Computed values

ordered Cd0.25Hg0.75Se0.5Te0.5 (Cmm2) / DFT (PBEsol) / atomic volume 31.6 Å³/atom
ScZrIrPt (F-43m) / DFT (r2SCAN) / unscreened intraband plasma energy 6.00 eV / ħω of the lowest plasmon 10.24 eV / localized surface plasmon resonance quality factor −ε1/ε2 at 633 nm 1.1 / opaque-surface solar absorptance α_sol 37 % / daylight transmittance of a 10 nm film 55 % / interband ε2 averaged over 800–2500 nm 28
VBiSrO5 (P-1), temperature: 600 K / DFT (r2SCAN) / upper cut-off frequency enclosing 50% of the integrated spectral thermal conductivity κ(ω) for 100 nm grains 45 cm^-1 / upper cut-off frequency enclosing 90% of the integrated spectral thermal conductivity κ(ω) for 100 nm grains 520 cm^-1
ZrLa7 (Fm-3m), Ca atom occupying a La lattice site (next to 12 La), 1 in every 28 substituted / r²SCAN+SOC / electronic density of states near the Fermi level (within about 0.4 eV) 1.461 states/eV per atom